First-principles data

r²SCAN predicts that BiCdRbI6 [P312, no. 149] (at a pressure of 3 GPa) has a change in volume of -15.84 %.
HSE06+D3 gives MgAl2SnO6 [P-3m1] (at 3 GPa) a change in volume of -4.428 %.